Computed values

rev-vdW-DF2 run on ordered HfTaS₂.₅Se₁.₅ (P3m1) finished: volume of the conventional unit cell = 258.1 Å³, number of atoms in the cell = 12
PET-OMat-S (machine-learned potential) run on CoAgInSb (Pmn2₁) finished: volume of the conventional unit cell = 162.1 Å³, number of formula units Z = 2
PBEsol run on HfTi₄N₄ (I4/m) finished: volume of the conventional unit cell = 193.5 Å³, number of atoms in the cell = 18
HSE06 run on Fe₅Ni (P1̄) finished: volume of the conventional unit cell = 72.64 Å³, number of atoms in the cell = 6
r2SCAN+rVV10 run on In₄Ge₃O₁₂ (P1̄) finished: volume of the conventional unit cell = 427.5 Å³, number of atoms in the cell = 38, volume per atom = 11.25 Å³
LDA run on Co₂NiSi₆ (Immm) finished: volume of the conventional unit cell = 222.8 Å³, number of atoms in the cell = 18
BEEF-vdW run on ScPb (P2₁/m) finished: volume of the conventional unit cell (4 atoms) = 104.5 Å³
r2SCAN run on TiTaS3 (P21/m) finished: volume of the conventional unit cell = 177.1 Å³, number of formula units Z = 2
AM05 run on magnesium cyanamide (P6₃/mmc) finished: volume of the conventional unit cell = 89.34 Å³, number of formula units Z = 2
PET-OMat-S (machine-learned potential) run on TaGa₃ (I4/mmm) finished: volume of the conventional unit cell = 128.2 Å³, number of formula units Z = 2
Stillinger-Weber (force field) run on Zn4SSe2Te (Pmm2) finished: volume of the conventional unit cell = 188.5 Å³, number of formula units Z = 1
HSE06 run on CaYPd₆Au₄ (Immm) finished: volume of the conventional unit cell (Z = 2) = 455.0 Å³, volume per atom = 18.96 Å³
r2SCAN run on sodium disulfate (P1̄) finished: volume of the conventional unit cell (22 atoms) = 279.0 Å³
PBEsol run on PdPtNi₄B₂ (Pm) finished: volume of the conventional unit cell = 81.75 Å³, number of atoms in the cell = 8
PET-OMAD-S (machine-learned potential) run on B2 ScCd (Pm3̄m) finished: volume of the conventional unit cell = 42.29 Å³, number of atoms in the cell = 2
optPBE-vdW run on ScMnGe (Pnma) (remark: not the ground state) finished: volume of the conventional unit cell (12 atoms) = 199.5 Å³
PET-OMat-S (machine-learned potential) run on SrPtAl (P2₁3) finished: volume of the conventional unit cell = 308.7 Å³, number of formula units Z = 4
r2SCAN run on FeBe₂Si₃ (I4cm) finished: volume of the conventional unit cell (Z = 4) = 287.3 Å³, volume per atom = 11.97 Å³
MACE-MPA-0 (machine-learned potential) run on YNiPb₂ (Cmcm) finished: volume of the conventional unit cell = 399.3 Å³, number of formula units Z = 4
r2SCAN run on La2LuAl (P4/mmm) finished: volume of the conventional unit cell (Z = 1) = 116.3 Å³
PBEsol run on LiGaTi2O6 (C2/m) finished: volume of the conventional unit cell (20 atoms) = 215.2 Å³
r2SCAN+rVV10 run on rhombohedral arsenic tritelluride finished: volume of the conventional unit cell (hexagonal axes) = 425.1 Å³, number of formula units Z = 3
r2SCAN run on Mg₂Ta₂W₄Ru₃ (I4/mmm) finished: volume of the conventional unit cell (22 atoms) = 357.5 Å³
r2SCAN+U run on KVWCl₆ (P3) finished: volume of the conventional unit cell = 264.8 Å³, number of atoms in the cell = 9, volume per atom = 29.42 Å³
GFN1-xTB (tight binding) run on In₄As₃Bi (P4̄3m) finished: volume of the conventional unit cell (8 atoms) = 250.9 Å³
HSEsol run on TaCu₂ (I4/mmm) finished: volume of the conventional unit cell = 81.45 Å³, number of formula units Z = 2
r2SCAN run on SrPd₂ (P6₃/mmc) finished: volume of the conventional unit cell = 243.6 Å³, number of formula units Z = 4
r2SCAN run on Y₃Ga₂Al₇ (Cmmm) finished: volume of the conventional unit cell = 475.0 Å³, number of formula units Z = 2, volume per atom = 19.79 Å³
PBE0 run on Ba31O30(OH)Br (Cm) finished: volume of the conventional unit cell (128 atoms) = 2742 Å³
r2SCAN+rVV10 run on La₅IrAu₂ (Pbam) finished: volume of the conventional unit cell = 471.4 Å³, number of atoms in the cell = 16
r2SCAN+rVV10 run on MnNiP (P-62m) finished: volume of the conventional unit cell (9 atoms) = 104.9 Å³
PET-MAD-S 1.6 (machine-learned potential) run on RbPbSbBr₆ (P312) finished: volume of the conventional unit cell = 368.6 Å³, number of formula units Z = 1